First-principles data

1. MoRh₆Ga (P4/mmm, #123), uniaxial strain ∥ [100]: -1.2%: r²SCAN average volume per atom 13.8 Å³ per atom
2. BaTeS3 (Pnma), Dy on Te's site: HSE06 (remark: 4f levels left out) (+1/−1) charge transition level above the VBM 1.12 eV, (+1/−1) charge transition level below the CBM 1.56 eV